formula	space group	theory	volume-normalised absorption cross-section of a small spherical particle in water over 400–700 nm [μm²/μm³]	volume-normalised absorption cross-section of a small spherical particle in water over 700–1350 nm [μm²/μm³]
orthorhombic calcium aluminum silicide Ca2AlSi3	#44	r²SCAN	17	7.6